Simulation summary

An isolated sheet of Pt1 Se6 Sn1 Ti1 (P312) (N = 2 layers) was studied in rVV10, where its harmonic average of the effective mass of holes over crystal directions equals 0.257 mₑ.
Within HSE06, delafossite YCuO2 (01-15) (R-3m) (terminated by half a plane of Cu, with YO2 beneath, from the bulk band edges) is found to have a surface IP of 5.10 eV.